crystal	symmetry	functional	cell volume [Å³]	number of formula units Z	volume per atom [Å³]
Ni₂AsSb	P6̄m2	MACE-MPA-0 (machine-learned potential)	64.64	1	16.16